Zr4Co4Si7 (I4/mmm) by r2SCAN -> E_above_hull 10 meV atom⁻¹, atomization energy per atom 5.72 eV per atom, DOS(EF) 0.37 per eV per atom, unrenormalised electronic heat capacity coefficient 12.9 mJ/(mol K²), density 6.33 g/cm3
Hf3AgN (Cmcm) by r2SCAN -> E_above_hull 13 meV atom⁻¹, atomization energy per atom 6.20 eV per atom, DOS(EF) 0.60 per eV per atom, unrenormalised electronic heat capacity coefficient 7.10 mJ/(mol K²), density 12.9 g/cm3, energy of formation including the spin-orbit interaction -0.848 eV per atom
MgPdAl3 (Pnma) by r2SCAN -> E_above_hull 61 meV atom⁻¹, atomization energy per atom 3.70 eV per atom, DOS(EF) 0.27 per eV per atom, unrenormalised electronic heat capacity coefficient 3.20 mJ/(mol K²), density 4.00 g/cm3
Hf2Rh2Au (P4/mbm) by r2SCAN -> E_above_hull 75 meV atom⁻¹, atomization energy per atom 6.19 eV per atom, DOS(EF) 0.63 per eV per atom, unrenormalised electronic heat capacity coefficient 7.40 mJ/(mol K²), density 14.33 g/cm3, energy of formation including the spin-orbit interaction -0.788 eV per atom